First-principles data

| compound | symmetry | functional | result |
|---|---|---|---|
| ZnCd<sub>3</sub>S<sub>4</sub> | P-43m | PBE+D3 | cell volume (8 atoms) 189.5 Å³ |
| Hg<sub>6</sub>S<sub>2</sub>Se<sub>3</sub>Te | P3m1 | DFT (r2SCAN) | cell volume V (Z = 1) 351.8 Å³ |
| Zr<sub>6</sub>N<sub>6</sub>TeS<sub>2</sub> | P-31m | DFT (PBEsol) | volume of the conventional unit cell 225.2 Å³; number of formula units Z 1; volume per atom 15.01 Å³ |
| CaF2-type CoSi<sub>2</sub> | - | PET-MAD-S 1.6 (machine-learned potential) | conventional cell volume 149.7 Å³; number of formula units Z 4; volume per atom 12.47 Å³ |
| Si<sub>2</sub>N<sub>2</sub>O | Imm2 | DFT (PBE) | unit cell volume 122.8 Å³; number of formula units Z 2 |
| CuSiF6·4H2O | P21/c | r2SCAN+rVV10 | cell volume V 342.8 Å³; number of atoms in the cell 40 |
| MoVPt<sub>2</sub>Se<sub>8</sub> | P2/m | rVV10 | unit cell volume (12 atoms) 264.2 Å³ |
| β′-CuZn | - | DFT (PBEsol) | volume of the conventional unit cell (2 atoms) 24.72 Å³ |